Task: estimate the DFT-PBEsol result for B2Ir5Si (I4/mcm, tetragonal).
Answer: density ρ 17.65 g/cm³, energy above the lowest-energy combination of other phases 300 meV/atom and N(EF) 0.64 per eV per atom

Q: What does DFT (r2SCAN) give for AlAs2Ga (Pmc2_1, orthorhombic)?
A: The density ρ is 4.48 g/cm³, the energy above the lowest-energy combination of other phases is 13 meV/atom and the cohesive energy of the solid is 3.57 eV/atom.

Task: estimate the DFT (r2SCAN) result for Fe5Ti2W8 (P4_2/mnm, tetragonal).
Answer: density ρ 14.10 g/cm³, energy above the lowest-energy combination of other phases 141 meV/atom, cohesive energy of the solid 6.38 eV/atom and N(EF) 0.71 per eV per atom

Task: estimate the DFT (r2SCAN) result for CrNbPt5 (Amm2, orthorhombic).
Answer: density ρ 17.44 g/cm³, energy above the lowest-energy combination of other phases 29 meV/atom, cohesive energy of the solid 6.04 eV/atom and N(EF) 0.59 per eV per atom

Task: estimate the r2SCAN+rVV10 result for Si0.72Zn0.28O1.72 glass (remark: a learned potential made the glass).
Answer: density ρ 2.830 g/cm³, tensile modulus 65.222 GPa, mean coordination of the cations 3.991, bond length (mean) 1.719 Å and per-atom formation energy -2.648 eV/atom

Task: estimate the DFT (r2SCAN) result for W0.76Zn0.24 glass (remark: a learned potential made the glass; some cells are partly ordered).
Answer: density ρ 16.3 g/cm³

Task: estimate the r2SCAN+rVV10 result for In0.78Ga0.13Hf0.09O1.54 glass (remark: a learned potential made the glass).
Answer: density ρ 6.97 g/cm³

Task: estimate the DFT (r2SCAN) result for Co5HfMn3Sb5Ta (R3m, rhombohedral).
Answer: density ρ 9.21 g/cm³, cohesive energy of the solid 4.31 eV/atom and N(EF) 0.335 per eV per atom

Task: estimate the r2SCAN+rVV10 result for amorphous Ta35Ti7Te58 oxide (remark: a learned potential made the glass).
Answer: density ρ 6.11 g/cm³

Task: estimate the r2SCAN+rVV10 result for Al0.76B0.18Si0.06O1.53 glass (remark: a learned potential made the glass).
Answer: density ρ 3.00 g/cm³

Task: estimate the r2SCAN+rVV10 result for Li15Mg4Ge (P4/mmm).
Answer: density ρ 1.19 g/cm³, energy above the lowest-energy combination of other phases 24 meV/atom, cohesive energy of the solid 1.86 eV/atom and N(EF) 0.32 per eV per atom

Task: estimate the DFT (r2SCAN) result for AuBaCuGe2 (I-4m2, tetragonal).
Answer: density ρ 8.39 g/cm³

Q: What does DFT (r2SCAN) give for Ag5In2 (Cccm, orthorhombic)?
A: The density ρ is 9.52 g/cm³, the energy above the lowest-energy combination of other phases is 22 meV/atom, the cohesive energy of the solid is 2.77 eV/atom and the N(EF) is 0.31 per eV per atom.

Q: What does r2SCAN+rVV10 give for K3PtI (P-6m2)?
A: The density ρ is 4.03 g/cm³, the energy above the lowest-energy combination of other phases is 181 meV/atom and the cohesive energy of the solid is 2.65 eV/atom.

Task: estimate the r2SCAN+rVV10 result for FeLa6Te2 (P-62m, hexagonal).
Answer: density ρ 6.86 g/cm³

Task: estimate the r2SCAN+U result for Cu2O4W (Cmc2_1, orthorhombic).
Answer: density ρ 6.80 g/cm³ and energy above the lowest-energy combination of other phases 22 meV/atom

Task: estimate the r2SCAN+rVV10 result for yttrium monochloride (YCl) (R-3m, rhombohedral).
Answer: density ρ 3.73 g/cm³

Q: What does DFT (r2SCAN) give for Mg5S4Se (R-3m, rhombohedral)?
A: The density ρ is 3.01 g/cm³, the energy above the lowest-energy combination of other phases is 11 meV/atom and the cohesive energy of the solid is 3.92 eV/atom.

Q: What does r2SCAN+U give for tribarium tungstate (Ba3WO6) (P2_1/c, monoclinic)?
A: The density ρ is 7.04 g/cm³ and the energy above the lowest-energy combination of other phases is -27 meV/atom.

Task: estimate the r2SCAN+rVV10 result for NiFeTe2 (P-4m2).
Answer: density ρ 6.81 g/cm³

Task: estimate the r2SCAN+rVV10 result for amorphous Sn53Zn39In8 oxide (remark: a learned potential made the glass).
Answer: density ρ 6.375 g/cm³, tensile modulus 114.848 GPa, mean coordination of the cations 5.307, bond length (mean) 2.053 Å and per-atom formation energy -1.705 eV/atom

Q: What does r2SCAN+rVV10 give for Ba2MnAuTe2F3 (C2/m)?
A: The density ρ is 6.26 g/cm³, the energy above the lowest-energy combination of other phases is 75 meV/atom and the cohesive energy of the solid is 4.57 eV/atom.

Task: estimate the DFT (r2SCAN) result for B3N4Sc (Amm2, orthorhombic).
Answer: density ρ 3.417 g/cm³, average nearest-neighbour interatomic distance 1.598 Å, lattice parameter a 2.733 Å, lattice parameter b 6.658 Å, unit cell dimension c 7.128 Å and average distance from the Sc site to its 4 nearest neighbors 1.985 Å

Q: What does r2SCAN+rVV10 give for Hf6AlP2 (P21/c)?
A: The density ρ is 11.73 g/cm³, the energy above the lowest-energy combination of other phases is -30 meV/atom, the cohesive energy of the solid is 6.57 eV/atom and the N(EF) is 0.23 per eV per atom.

Task: estimate the DFT (r2SCAN) result for PbRuO3 (P63mc).
Answer: density ρ 7.901 g/cm³, average nearest-neighbour interatomic distance 2.046 Å, lattice parameter a 5.810 Å, unit cell dimension c 5.123 Å and mean bond length at the Pb site for 9-fold coordination 2.851 Å

Q: What does DFT (r2SCAN) give for Sr2LaFe2O7 (I4/mmm)?
A: The density ρ is 5.90 g/cm³, the energy above the lowest-energy combination of other phases is 7 meV/atom and the cohesive energy of the solid is 5.69 eV/atom.

Task: estimate the DFT (r2SCAN) result for AgAlGe2Sr (I-4m2, tetragonal).
Answer: density ρ 5.72 g/cm³

Task: estimate the r2SCAN+rVV10 result for Nb0.61Si0.39O2.3 glass (remark: a learned potential made the glass).
Answer: density ρ 3.351 g/cm³, tensile modulus 49.8 GPa, mean coordination of the cations 4.83, bond length (mean) 1.833 Å and per-atom formation energy -2.85 eV/atom

Q: What does r2SCAN+rVV10 give for amorphous Sb43Se57 (remark: a learned potential made the glass)?
A: The density ρ is 5.302 g/cm³, the tensile modulus is 20.6 GPa, the mean coordination is 2.60, the bond length (mean) is 2.669 Å and the per-atom formation energy is -0.176 eV/atom.

Task: estimate the r2SCAN+rVV10 result for Pr3S2Si (Immm, orthorhombic) (without spin polarization).
Answer: density ρ 5.52 g/cm³ and N(EF) 0.29 per eV per atom

Q: What does DFT (r2SCAN) give for Pb2CdSnTe4 (Imm2)?
A: The density ρ is 7.345 g/cm³, the average nearest-neighbour interatomic distance is 3.087 Å, the lattice parameter a is 6.417 Å, the lattice parameter b is 6.428 Å and the unit cell dimension c is 25.34 Å.

Q: What does DFT (r2SCAN) give for CuPt4 (I4/m)?
A: The density ρ is 19.16 g/cm³, the average nearest-neighbour interatomic distance is 2.701 Å, the lattice parameter a is 6.132 Å, the unit cell dimension c is 3.890 Å and the average distance from the Cu site to its 12 nearest neighbors is 2.739 Å.